Formula & Space group & System & Theory & Remark & Result \\
\hline
Cu2BeGeTe4 & I-4 & - & GW (G₀W₀@HSE06) & - & quasiparticle renormalization factor Z at the VBM 0.77; renormalisation factor Z at the conduction-band minimum 0.78 \\
MgNi4Au & F-43m & - & r²SCAN & - & saturation magnetic polarisation J$_{s}$ 0.27 T; electron spin polarisation at ε$_{F}$ -48 % \\
SrCaMo2O8 & I-4 & - & RS-DDH & - & theoretical bandgap 6.07 eV \\
SrNb$_{2}$O$_{6}$ & No. 14 & H$_\text{i}$ defect & r²SCAN with HSE06 band edges & further charges may be stable & (0/+1) donor level above the valence band 4.08 eV; (0/+1) donor level below the conduction band 0.45 eV \\